DFT results

tetragonal SrS2 (No. 140); r2SCAN+D3; net moment 0.00 μB per formula unit
monoclinic Co7NiGe4 (No. 12); r2SCAN (remark: another spin order may be lower); net moment 6.8 μB per formula unit
antifluorite Na2Te; HSE06; magnetic moment 0.00 μB/formula unit
Ca2Mn2CuAs3 (P63/mmc); r2SCAN; net moment per formula unit 0.00 μB
rhombohedral FeNiF6 (No. 148); PBEsol+U (remark: other calculations of this phase find no net moment); total spin moment per formula unit 6.0 μB
rock-salt EuTe (Fm-3m); rev-vdW-DF2; net moment per formula unit 6.99 μB
orthorhombic TaRh2 (No. 62); r2SCAN; total magnetic moment 0.00 μB/formula unit
MnAl3 (P42/mnm); PBEsol+SOC (remark: other calculations of this phase find no net moment); net moment 0.99 μB per formula unit
tetragonal Ca4Pt2FeNiN2 (No. 139); optB88-vdW (remark: another spin order may be lower); magnetic moment per formula unit 1.54 μB
tetragonal Mn6AlSi (No. 123); r2SCAN; net magnetic moment 3.03 μB/formula unit
Sr2SnO4 (Pbam); r2SCAN+rVV10; net magnetic moment 0.00 μB per formula unit
cubic Co2MnAl (No. 225); r2SCAN; net magnetic moment 4.14 μB/formula unit